Calculated properties

When WTi₂S₄Se₂ (P6̄m2, #187) is calculated with rev-vdW-DF2, the cell volume is 179.0 Å³ and the number of formula units Z is 1. We ran r2SCAN+rVV10 on Na2PdAs2 (Cmcm) and found that its cell volume is 445.8 Å³, its number of atoms in the cell is 20 and its volume per atom is 22.29 Å³. We ran PBEsol on Rh2O3 (R-3c) and found that its cell volume V (hexagonal axes) is 312.6 Å³ and its number of atoms in the cell is 30. When Fe9O10 (P-1) is calculated with HSE06, the cell volume (Z = 1) is 195.7 Å³.